First-principles data

1. Fe₃TiScGe (space group P6₃mc, No. 186), double counting: fixed, kelvin: 600: PBEsol+DMFT at 600 K with a fixed double counting, paramagnetic energy gap from paramagnetic DMFT 0.0 eV, mass renormalisation factor within DMFT 2.7, electronic specific heat coefficient γ per formula unit from dynamical mean-field theory 117.9 mJ/(mol K²), largest long-time local moment (z component, paramagnetic DMFT) 1.1 μB, largest unscreened (instantaneous) local moment along one axis within DMFT 2.05 μB
2. PtIrSc₂ (space group Fm3̄m, No. 225): DFT-PBE ρ 11.36 g/cm^3, energy above the convex hull of competing phases 21 meV per atom, cohesive energy 6.38 eV per atom, density of states at the Fermi level 0.54 per eV per atom
3. GaBaSi (space group P6̄m2, No. 187): DFT-r2SCAN ρ 4.87 g/cm^3, cohesive energy 3.74 eV per atom, density of states at the Fermi level 0.40 per eV per atom
4. PdKCsAs₂ (space group Cmcm, No. 63): HSEsol theoretical E_g (direct) 1.74 eV, ρ 4.82 g/cm^3, energy above the convex hull of competing phases -19 meV per atom
5. GaBNAs (space group P6̄m2, No. 187), (0001) plane strained biaxially by -1%: PET-OMAD-S+D3(BJ) (machine-learned potential) V/N 14.8 Å^3/atom
6. CrMg₃S₄ (space group I4/mcm, No. 140): r2SCANh magnetic moment 0.50 Bohr magnetons per atom
7. RbAg3SeBr2 (space group Cmme): DFT-r2SCAN theoretical band-gap energy 0.29 eV
8. barium tetraphosphate (space group P1, No. 1): DFT-r2SCAN ρ 3.90 g/cm^3, energy above the convex hull of competing phases 35 meV per atom, cohesive energy 5.69 eV per atom; vs measured: Ba3P4O13 (phase not stated): density = 4.1 g/cm³ (Eu-doped)
9. ordered KBr₀.₅Cl₂.₅ (space group R3̄m, No. 166): r2SCAN+rVV10 ρ 2.60 g/cm^3, energy above the convex hull of competing phases 38 meV per atom, cohesive energy 2.47 eV per atom
10. ordered CuI₀.₅Br₀.₅ (space group P4̄m2, No. 115): PET-OMAD-S (machine-learned potential) bulk modulus B 51 GPa
11. ZnBaS₂ (space group Pnma, No. 62): DFT-r2SCAN ρ 4.46 g/cm^3, energy above the convex hull of competing phases 28 meV per atom, cohesive energy 4.04 eV per atom
12. PdNiKF₅ (space group Amm2, No. 38): r2SCAN+U fit to orders, Monte Carlo Néel temperature from energy mapping 446 K
13. Ti₂Sr₂O₅ (space group P4₂/mmc, No. 131), wavelength: 633, thickness: 10: r2SCAN, for the best-conducting or the mean polarisation lowest plasmon energy for the most conductive or the average polarisation 1.81 eV
14. Au₂P₃ (space group C2/m, No. 12): DFT-r2SCAN ρ 8.42 g/cm^3, energy above the convex hull of competing phases -36 meV per atom, cohesive energy 3.57 eV per atom, density of states at the Fermi level 0.02 per eV per atom
15. BiRu₂La₅ (space group I4/mcm, No. 140): PBEsol, from the Fermi surface average plasma frequency 2.28 eV
16. Co₄FeY (space group Cmmm, No. 65): DFT-r2SCAN ρ 7.49 g/cm^3, energy above the convex hull of competing phases 67 meV per atom, cohesive energy 4.71 eV per atom, density of states at the Fermi level 0.83 per eV per atom